Computed values

- Ba₂BiI (#166): HSE06 calculated bandgap 1.38 eV
- RbScTe₂ (#166): r2SCAN calculated bandgap 1.19 eV
- MgGeAs (Cmcm): r2SCAN calculated bandgap 0.00 eV
- RbCuMnSe2 (I-4m2): r2SCAN calculated bandgap 1.85 eV
- elpasolite Cs₂KAlF₆: HSE06 calculated bandgap 9.20 eV
- Li₂Mg₂In (#160), spin-unpolarized: r2SCAN calculated bandgap 0.00 eV
- ordered Zr₀.₅Ti₀.₅N (#166): SCAN calculated bandgap 0.00 eV
- HfTi3C4 (P4/mmm): BLYP calculated bandgap 0.00 eV